First-principles data

With r2SCAN, we obtain for orthorhombic SrInAgSSe2 (space group Cmcm) a unit cell volume of 575.9 Å³, a number of atoms in the cell of 24 and a volume per atom of 24.00 Å³.